Formula, Space group, Case, Method, Result, expt.
Ti3C2Si, P63/mmc, -, PBEsol+DMFT, electronic heat capacity coefficient γ 6.486 mJ/(mol K²), Sommerfeld coefficient 5.208 mJ/(mol K²)
Ni5Si, Cmmm, -, PBEsol+DMFT, electronic heat capacity coefficient γ 26.040 mJ/(mol K²), -
Ta5Mo4Fe, P4/mmm, -, r²SCAN, energy above hull 19 meV/atom; cohesive energy 6.86 eV/atom; states at Fermi level 0.54 per eV per atom; unenhanced Sommerfeld coefficient 12.7 mJ/(mol K²); density 13.75 g/cm³; formation energy with spin-orbit coupling -0.168 eV/atom, -
Ru2CoPt4Cu, P4/mmm, "(001) biaxial strain, ε∥ = -1.5%, ε⊥ = 0", PBEsol+DMFT, electronic heat capacity coefficient γ 74.048 mJ/(mol K²), -